Sn3As2S6 (P-3, no. 147) by r²SCAN+SOC (remark: The undoped crystal's own electrons and holes change the coefficient by 10 μV/K or more up to 10¹⁸ per cm³ at 600 K and up to 10¹⁹ at 900 K, and the second set's often at heavier doping and lower temperature too. Those values hang on the gap, and on giving electrons and holes the same relaxation time. r2SCAN usually makes a gap too narrow. HSE06 gives these bands a gap of 0.76 eV) => undoped conductivity over relaxation time (300 K) 0.00029 ×10¹⁸ per Ω m s, undoped conductivity over relaxation time (600 K) 0.086 ×10¹⁸ per Ω m s, undoped conductivity over relaxation time (900 K) 0.68 ×10¹⁸ per Ω m s
RbCu2TaTe4 (Ama2, no. 40) by r²SCAN+SOC (remark: The undoped crystal's own electrons and holes change the coefficient by 10 μV/K or more up to 10¹⁸ per cm³ at 900 K, and the second set's often at heavier doping and lower temperature too. Those values hang on the gap, and on giving electrons and holes the same relaxation time. r2SCAN usually makes a gap too narrow. HSE06 gives these bands a gap of 1.70 eV) => undoped conductivity over relaxation time (a, 900 K) 0.0055 ×10¹⁸ per Ω m s, undoped conductivity over relaxation time (b, 900 K) 0.0014 ×10¹⁸ per Ω m s, undoped conductivity over relaxation time (c, 900 K) 0.0038 ×10¹⁸ per Ω m s
Hg3BeTe4 (I-42m) by r²SCAN+SOC (remark: The undoped crystal's own electrons and holes change the coefficient by 10 μV/K or more up to 10¹⁹ per cm³ at 600 K and up to 10¹⁹ at 900 K, and the second set's often at heavier doping and lower temperature too. Those values, of which some even have their sign reversed, hang on the gap, and on giving electrons and holes the same relaxation time. r2SCAN usually makes a gap too narrow. HSE06 gives these bands a gap of 0.60 eV) => undoped conductivity over relaxation time (300 K) 0.0092 ×10¹⁸ per Ω m s, undoped conductivity over relaxation time (600 K) 0.22 ×10¹⁸ per Ω m s, undoped conductivity over relaxation time (900 K) 0.76 ×10¹⁸ per Ω m s
Lu3BiO3 (C2/m, no. 12) by HSE06+SOC => undoped conductivity over relaxation time (third, 300 K) 5.2e-05 ×10¹⁸ per Ω m s, undoped conductivity over relaxation time (third, 600 K) 0.012 ×10¹⁸ per Ω m s, undoped conductivity over relaxation time (third, 900 K) 0.076 ×10¹⁸ per Ω m s
Th2B2C3 (Pnnm, no. 58) by r²SCAN+SOC (remark: The undoped crystal's own electrons and holes change the coefficient by 10 μV/K or more up to 10²¹ per cm³ at 300 K, up to 10²¹ at 600 K and up to 10²¹ at 900 K, and the second set's often at heavier doping and lower temperature too. Those values, of which some even have their sign reversed, hang on the overlap, and on giving electrons and holes the same relaxation time. r2SCAN can close a real gap. HSE06 gives these bands no gap) => undoped conductivity over relaxation time (c, 300 K) 140 ×10¹⁸ per Ω m s, undoped conductivity over relaxation time (c, 600 K) 140 ×10¹⁸ per Ω m s, undoped conductivity over relaxation time (c, 900 K) 150 ×10¹⁸ per Ω m s
EuGe2-type calcium disilicide (P-3m1, no. 164) by r²SCAN+SOC (remark: The undoped crystal's own electrons and holes change the coefficient by 10 μV/K or more up to 10²¹ per cm³ at 300 K, up to 10²¹ at 600 K and up to 10²¹ at 900 K, and the second set's often at heavier doping and lower temperature too. Those values, of which some even have their sign reversed, hang on the overlap, and on giving electrons and holes the same relaxation time. r2SCAN can close a real gap) => undoped conductivity over relaxation time (300 K) 180 ×10¹⁸ per Ω m s, undoped conductivity over relaxation time (600 K) 180 ×10¹⁸ per Ω m s, undoped conductivity over relaxation time (900 K) 190 ×10¹⁸ per Ω m s
hexagonal antiperovskite Ba3SbN (P63/mmc, no. 194) by r²SCAN+SOC (remark: The undoped crystal's own electrons and holes change the coefficient by 10 μV/K or more up to 10¹⁸ per cm³ at 900 K, and the second set's often at heavier doping and lower temperature too. Those values hang on the gap, and on giving electrons and holes the same relaxation time. r2SCAN usually makes a gap too narrow. HSE06 gives these bands a gap of 1.30 eV) => undoped conductivity over relaxation time (600 K) 0.00023 ×10¹⁸ per Ω m s, undoped conductivity over relaxation time (900 K) 0.011 ×10¹⁸ per Ω m s
ZrRhP (Pnma, no. 62) by HSE06+SOC => undoped conductivity over relaxation time (300 K) 15 ×10¹⁸ per Ω m s, undoped conductivity over relaxation time (600 K) 22 ×10¹⁸ per Ω m s, undoped conductivity over relaxation time (900 K) 30 ×10¹⁸ per Ω m s
MgAu2O4 (I41/a) by r²SCAN+SOC => undoped conductivity over relaxation time (900 K) 0.00050 ×10¹⁸ per Ω m s
BaRh2Si9 (C2/c) by r²SCAN+SOC (remark: The undoped crystal's own electrons and holes change the coefficient by 10 μV/K or more up to 10¹⁹ per cm³ at 300 K, up to 10²⁰ at 600 K and up to 10²⁰ at 900 K, and the second set's often at heavier doping and lower temperature too. Those values hang on the gap, and on giving electrons and holes the same relaxation time. HSE06 gives these bands a gap of 0.33 eV) => undoped conductivity over relaxation time (best conducting, 300 K) 0.42 ×10¹⁸ per Ω m s, undoped conductivity over relaxation time (best conducting, 600 K) 3.7 ×10¹⁸ per Ω m s, undoped conductivity over relaxation time (best conducting, 900 K) 8.3 ×10¹⁸ per Ω m s, undoped conductivity over relaxation time (second, 300 K) 0.14 ×10¹⁸ per Ω m s, undoped conductivity over relaxation time (second, 600 K) 1.8 ×10¹⁸ per Ω m s, undoped conductivity over relaxation time (second, 900 K) 5.6 ×10¹⁸ per Ω m s
FeGeS (P21/c, no. 14) by r²SCAN+SOC (remark: The undoped crystal's own electrons and holes change the coefficient by 10 μV/K or more up to 10¹⁹ per cm³ at 600 K and up to 10²⁰ at 900 K, and the second set's often at heavier doping and lower temperature too. Those values, of which some even have their sign reversed, hang on the gap, and on giving electrons and holes the same relaxation time. r2SCAN usually makes a gap too narrow) => undoped conductivity over relaxation time (best conducting, 300 K) 0.00031 ×10¹⁸ per Ω m s, undoped conductivity over relaxation time (best conducting, 600 K) 0.12 ×10¹⁸ per Ω m s, undoped conductivity over relaxation time (best conducting, 900 K) 1.1 ×10¹⁸ per Ω m s, undoped conductivity over relaxation time (second, 300 K) 0.00026 ×10¹⁸ per Ω m s, undoped conductivity over relaxation time (second, 600 K) 0.12 ×10¹⁸ per Ω m s, undoped conductivity over relaxation time (second, 900 K) 1.0 ×10¹⁸ per Ω m s
AgScSnS4 (Imma, no. 74) by HSE06+SOC => undoped conductivity over relaxation time (600 K) 0.00074 ×10¹⁸ per Ω m s, undoped conductivity over relaxation time (900 K) 0.026 ×10¹⁸ per Ω m s
AuO (C2/c, no. 15) by r²SCAN+SOC (remark: The undoped crystal's own electrons and holes change the coefficient by 10 μV/K or more up to 10²⁰ per cm³ at 300 K, up to 10²¹ at 600 K and up to 10²¹ at 900 K, and the second set's often at heavier doping and lower temperature too. Those values, of which some even have their sign reversed, hang on the overlap, and on giving electrons and holes the same relaxation time. r2SCAN can close a real gap. HSE06 gives these bands a gap of 0.08 eV) => undoped conductivity over relaxation time (300 K) 38 ×10¹⁸ per Ω m s, undoped conductivity over relaxation time (600 K) 46 ×10¹⁸ per Ω m s, undoped conductivity over relaxation time (900 K) 56 ×10¹⁸ per Ω m s
Ag2SnTe2Se (Cmc21) by r²SCAN+SOC (remark: The undoped crystal's own electrons and holes change the coefficient by 10 μV/K or more up to 10¹⁹ per cm³ at 300 K, up to 10²⁰ at 600 K and up to 10²⁰ at 900 K, and the second set's often at heavier doping and lower temperature too. Those values, of which some even have their sign reversed, hang on the gap, and on giving electrons and holes the same relaxation time. r2SCAN usually makes a gap too narrow. HSE06 gives these bands a gap of 0.37 eV) => undoped conductivity over relaxation time (300 K) 0.19 ×10¹⁸ per Ω m s, undoped conductivity over relaxation time (600 K) 1.1 ×10¹⁸ per Ω m s, undoped conductivity over relaxation time (900 K) 2.2 ×10¹⁸ per Ω m s
Ba3Sb2O (Pbam) by r²SCAN+SOC (remark: The undoped crystal's own electrons and holes change the coefficient by 10 μV/K or more up to 10¹⁸ per cm³ at 600 K and up to 10¹⁹ at 900 K, and the second set's often at heavier doping and lower temperature too. Those values, of which some even have their sign reversed, hang on the gap, and on giving electrons and holes the same relaxation time. r2SCAN usually makes a gap too narrow. HSE06 gives these bands a gap of 0.90 eV) => undoped conductivity over relaxation time (c, 300 K) 1.4e-05 ×10¹⁸ per Ω m s, undoped conductivity over relaxation time (c, 600 K) 0.021 ×10¹⁸ per Ω m s, undoped conductivity over relaxation time (c, 900 K) 0.28 ×10¹⁸ per Ω m s
BaAlGeF (P4/nmm, no. 129) by r²SCAN+SOC (remark: The undoped crystal's own electrons and holes change the coefficient by 10 μV/K or more up to 10²⁰ per cm³ at 300 K, up to 10²¹ at 600 K and up to 10²¹ at 900 K, and the second set's often at heavier doping and lower temperature too. Those values hang on the overlap, and on giving electrons and holes the same relaxation time. r2SCAN can close a real gap. HSE06 gives these bands no gap) => undoped conductivity over relaxation time (300 K) 39 ×10¹⁸ per Ω m s, undoped conductivity over relaxation time (600 K) 43 ×10¹⁸ per Ω m s, undoped conductivity over relaxation time (900 K) 48 ×10¹⁸ per Ω m s
γ-orthorhombic boron by r²SCAN+SOC => undoped conductivity over relaxation time (a, 900 K) 0.00045 ×10¹⁸ per Ω m s, undoped conductivity over relaxation time (b, 900 K) 0.00048 ×10¹⁸ per Ω m s, undoped conductivity over relaxation time (c, 900 K) 0.0017 ×10¹⁸ per Ω m s
HfZrSeS5 (Pm) by r²SCAN+SOC (remark: The undoped crystal's own electrons and holes change the coefficient by 10 μV/K or more up to 10¹⁸ per cm³ at 900 K, and the second set's often at heavier doping and lower temperature too. Those values hang on the gap, and on giving electrons and holes the same relaxation time. r2SCAN usually makes a gap too narrow. HSE06 gives these bands a gap of 1.76 eV) => undoped conductivity over relaxation time (best conducting, 600 K) 0.00011 ×10¹⁸ per Ω m s, undoped conductivity over relaxation time (best conducting, 900 K) 0.011 ×10¹⁸ per Ω m s, undoped conductivity over relaxation time (second, 600 K) 9.4e-05 ×10¹⁸ per Ω m s, undoped conductivity over relaxation time (second, 900 K) 0.011 ×10¹⁸ per Ω m s, undoped conductivity over relaxation time (third, 600 K) 7.3e-06 ×10¹⁸ per Ω m s, undoped conductivity over relaxation time (third, 900 K) 0.00057 ×10¹⁸ per Ω m s
orthorhombic PdS2 (Pbca) by r²SCAN+SOC (remark: The undoped crystal's own electrons and holes change the coefficient by 10 μV/K or more up to 10¹⁹ per cm³ at 300 K, up to 10²⁰ at 600 K and up to 10²⁰ at 900 K, and the second set's often at heavier doping and lower temperature too. Those values, of which some even have their sign reversed, hang on the gap, and on giving electrons and holes the same relaxation time. r2SCAN usually makes a gap too narrow. HSE06 gives these bands a gap of 0.86 eV) => undoped conductivity over relaxation time (300 K) 0.70 ×10¹⁸ per Ω m s, undoped conductivity over relaxation time (600 K) 3.6 ×10¹⁸ per Ω m s, undoped conductivity over relaxation time (900 K) 8.0 ×10¹⁸ per Ω m s
Bi3ScSe6 (P21/m, no. 11) by r²SCAN+SOC (remark: The undoped crystal's own electrons and holes change the coefficient by 10 μV/K or more up to 10¹⁹ per cm³ at 600 K and up to 10²⁰ at 900 K, and the second set's often at heavier doping and lower temperature too. Those values, of which some even have their sign reversed, hang on the gap, and on giving electrons and holes the same relaxation time. r2SCAN usually makes a gap too narrow. HSE06 gives these bands a gap of 0.56 eV) => undoped conductivity over relaxation time (300 K) 0.0014 ×10¹⁸ per Ω m s, undoped conductivity over relaxation time (600 K) 0.13 ×10¹⁸ per Ω m s, undoped conductivity over relaxation time (900 K) 0.68 ×10¹⁸ per Ω m s
zirconium diselenide (ZrSe2) (R-3m, no. 166) by r²SCAN+SOC (remark: The undoped crystal's own electrons and holes change the coefficient by 10 μV/K or more up to 10¹⁹ per cm³ at 600 K and up to 10¹⁹ at 900 K, and the second set's often at heavier doping and lower temperature too. Those values, of which some even have their sign reversed, hang on the gap, and on giving electrons and holes the same relaxation time. r2SCAN usually makes a gap too narrow. HSE06 gives these bands a gap of 0.71 eV) => undoped conductivity over relaxation time (300 K) 0.00088 ×10¹⁸ per Ω m s, undoped conductivity over relaxation time (600 K) 0.14 ×10¹⁸ per Ω m s, undoped conductivity over relaxation time (900 K) 1.1 ×10¹⁸ per Ω m s
Ba3AsN (C2/m, no. 12) by r²SCAN+SOC => undoped conductivity over relaxation time (600 K) 3.2e-05 ×10¹⁸ per Ω m s, undoped conductivity over relaxation time (900 K) 0.0031 ×10¹⁸ per Ω m s
Nb2FePdSn2 (I-42d, no. 122) by r²SCAN+SOC (remark: The undoped crystal's own electrons and holes change the coefficient by 10 μV/K or more up to 10¹⁹ per cm³ at 600 K and up to 10²⁰ at 900 K, and the second set's often at heavier doping and lower temperature too. Those values, of which some even have their sign reversed, hang on the gap, and on giving electrons and holes the same relaxation time. HSE06 gives these bands a gap of 0.81 eV) => undoped conductivity over relaxation time (a, 600 K) 0.035 ×10¹⁸ per Ω m s, undoped conductivity over relaxation time (a, 900 K) 0.50 ×10¹⁸ per Ω m s, undoped conductivity over relaxation time (c, 600 K) 0.013 ×10¹⁸ per Ω m s, undoped conductivity over relaxation time (c, 900 K) 0.20 ×10¹⁸ per Ω m s
PtGeS (Pca21, no. 29) by HSE06+SOC => undoped conductivity over relaxation time (900 K) 0.0022 ×10¹⁸ per Ω m s